Crystal; Space group; Theory; Volume of the conventional unit cell (8 atoms) [Å³]; Volume per atom [Å³]
ZrPt; Cmcm; r²SCANh; 152.2; 19.02